Calculated properties

SrB2O4 (space group Pbcn), interstitial H
functional: HSE
(+1/-1) charge transition level above the VBM: 4.07 eV
(+1/-1) charge transition level below the CBM: 2.76 eV